Calculated properties

compound  symmetry  theory  result
NiPt9Zn2  P4/mmm  r2SCAN  number of electrons in occupied 3d states per Ni atom 8.7; occupied Ni 3d band center relative to the Fermi level -1.99 eV; number of electrons in occupied 5d states per Pt atom 9.0; occupied Pt 5d band center relative to the Fermi level -3.48 eV; number of electrons in occupied 3d states per Zn atom 10; occupied Zn 3d band center relative to the Fermi level -7.23 eV
Rb2NaTlAs2  Ibam  r²SCAN+rVV10  number of electrons in occupied 4p states per Rb atom 6.0; mean energy of the filled rubidium 4p states measured from the valence band edge -12.02 eV; number of electrons in occupied 6s states per Tl atom 1.3; mean energy of the filled thallium 6s states measured from the valence band edge -6.23 eV; number of electrons in occupied 6p states per Tl atom 1.8; number of electrons in occupied 4s states per As atom 1.7
CsGdMnO3  Cmcm  r²SCAN+U  number of electrons in occupied 3d states per Mn atom 5.2; mean energy of the filled manganese 3d states measured from the valence band edge -3.21 eV; number of electrons in occupied 2p states per O atom 5.1; mean energy of the filled oxygen 2p states measured from the valence band edge -2.95 eV
FeIr3La2P4  P-4m2, no. 115  r2SCAN  number of electrons in occupied 5d states per La atom 2.3; occupied La 5d band center relative to the Fermi level -3.30 eV; number of electrons in occupied 4f states per La atom 0.2; occupied La 4f band center relative to the Fermi level -2.13 eV; number of electrons in occupied 3d states per Fe atom 6.7; occupied Fe 3d band center relative to the Fermi level -2.76 eV
C2SbTi4Zn  P-6m2, no. 187  r2SCAN  number of electrons in occupied 5s states per Sb atom 1.6; occupied Sb 5s band center relative to the Fermi level -10.42 eV; number of electrons in occupied 5p states per Sb atom 3.5
PSSb2Sr6  P2_1/c, no. 14  r²SCAN+rVV10  number of electrons in occupied 5s states per Sb atom 1.8; occupied Sb 5s band center relative to the Fermi level -9.19 eV; number of electrons in occupied 5p states per Sb atom 4.9; occupied Sb 5p band center relative to the Fermi level -2.30 eV; number of electrons in occupied 3p states per P atom 5.0; occupied P 3p band center relative to the Fermi level -2.30 eV
Li3PaPu2Se6  C2/m, no. 12  r2SCAN  number of electrons in occupied 4p states per Se atom 4.6; occupied Se 4p band center relative to the Fermi level -3.68 eV
La5Pd6In11  Cmmm  r2SCAN  number of electrons in occupied 5s states per In atom 1.1; occupied In 5s band center relative to the Fermi level -5.81 eV; number of electrons in occupied 5p states per In atom 2.0; occupied In 5p band center relative to the Fermi level -2.74 eV
Cr4Si7Ti4  I4/mmm, no. 139  r2SCAN  number of electrons in occupied 3d states per Ti atom 3.0; occupied Ti 3d band center relative to the Fermi level -2.04 eV; number of electrons in occupied 3d states per Cr atom 5.3; occupied Cr 3d band center relative to the Fermi level -2.45 eV; number of electrons in occupied 3p states per Si atom 2.9; occupied Si 3p band center relative to the Fermi level -3.69 eV
BiO4Pa  I4_1/amd, no. 141  r2SCAN  number of electrons in occupied 6s states per Bi atom 1.9; mean energy of the filled bismuth 6s states measured from the valence band edge -7.98 eV; number of electrons in occupied 6p states per Bi atom 1.2; mean energy of the filled bismuth 6p states measured from the valence band edge -4.42 eV; number of electrons in occupied 6d states per Pa atom 1.5; mean energy of the filled protactinium 6d states measured from the valence band edge -4.06 eV
BCa2Ir2Sn2  C2/m, no. 12  r2SCAN  number of electrons in occupied 5d states per Ir atom 8.1; occupied Ir 5d band center relative to the Fermi level -3.25 eV; number of electrons in occupied 5s states per Sn atom 1.5; occupied Sn 5s band center relative to the Fermi level -7.90 eV; number of electrons in occupied 5p states per Sn atom 3.1; occupied Sn 5p band center relative to the Fermi level -3.13 eV
P3Ra  C2/m, no. 12  r²SCAN+rVV10  number of electrons in occupied 3p states per P atom 3.8; mean energy of the filled phosphorus 3p states measured from the valence band edge -3.27 eV
Al5Fe2  P6_3/mmc, no. 194  r2SCAN  number of electrons in occupied 3d states per Fe atom 7.1; occupied Fe 3d band center relative to the Fermi level -2.17 eV; number of electrons in occupied 3p states per Al atom 2.2; occupied Al 3p band center relative to the Fermi level -4.21 eV
Na2La2PtO6  C2  r2SCAN  number of electrons in occupied 5d states per La atom 1.2; mean energy of the filled lanthanum 5d states measured from the valence band edge -3.19 eV; number of electrons in occupied 4f states per La atom 0.2; mean energy of the filled lanthanum 4f states measured from the valence band edge -2.11 eV; number of electrons in occupied 5d states per Pt atom 7.6; mean energy of the filled platinum 5d states measured from the valence band edge -3.78 eV
BaSrZn2  P4/mmm  r2SCAN  number of electrons in occupied 5p states per Ba atom 6.0; occupied Ba 5p band center relative to the Fermi level -13.96 eV; number of electrons in occupied 3d states per Zn atom 10; occupied Zn 3d band center relative to the Fermi level -7.20 eV
Ba2NbO6Pu  C2/m, no. 12  r²SCAN+U  number of electrons in occupied 4d states per Nb atom 2.5; mean energy of the filled niobium 4d states measured from the valence band edge -5.46 eV; number of electrons in occupied 2p states per O atom 4.9; mean energy of the filled oxygen 2p states measured from the valence band edge -3.99 eV
Fe2GaNi9  P4/mmm, no. 123  r2SCAN  number of electrons in occupied 4p states per Ga atom 2.6; occupied Ga 4p band center relative to the Fermi level -4.42 eV
Au4Ge2Y  Cmmm, no. 65  r2SCAN  number of electrons in occupied 4d states per Y atom 2.0; occupied Y 4d band center relative to the Fermi level -2.91 eV; number of electrons in occupied 5d states per Au atom 9.7; occupied Au 5d band center relative to the Fermi level -5.00 eV; number of electrons in occupied 4s states per Ge atom 1.4; occupied Ge 4s band center relative to the Fermi level -9.72 eV
Ca2Pt2Zn  C2/c, no. 15  r2SCAN  number of electrons in occupied 5d states per Pt atom 9.4; occupied Pt 5d band center relative to the Fermi level -3.17 eV; number of electrons in occupied 3d states per Zn atom 10; occupied Zn 3d band center relative to the Fermi level -7.25 eV
Y4CPSe2  P2/m  r2SCAN  number of electrons in occupied 4d states per Y atom 2.0; number of electrons in occupied 2p states per C atom 3.4; occupied C 2p band center relative to the Fermi level -2.02 eV; number of electrons in occupied 3p states per P atom 4.0; occupied P 3p band center relative to the Fermi level -3.23 eV; number of electrons in occupied 4p states per Se atom 4.7
MoSe4Te4W3  P-6m2, no. 187  r²SCAN+rVV10  number of electrons in occupied 5p states per Te atom 4.1; mean energy of the filled tellurium 5p states measured from the valence band edge -3.31 eV; number of electrons in occupied 4p states per Se atom 4.2; mean energy of the filled selenium 4p states measured from the valence band edge -3.92 eV
Ca4Pd  Ibam, no. 72  r2SCAN  number of electrons in occupied 4d states per Pd atom 9.7; occupied Pd 4d band center relative to the Fermi level -3.11 eV
CmTaO4  P2/c, no. 13  r2SCAN  number of electrons in occupied 6d states per curium atom 1.1; occupied Cm 6d band center relative to the VBM -3.55 eV; number of electrons in occupied 5f states per curium atom 7.1; occupied Cm 5f band center relative to the VBM -0.61 eV; number of electrons in occupied 5d states per Ta atom 2.3; mean energy of the filled tantalum 5d states measured from the valence band edge -4.20 eV
YPd4ZnAl2  R-3m  r2SCAN  number of electrons in occupied 3p states per Al atom 2.3; occupied Al 3p band center relative to the Fermi level -3.26 eV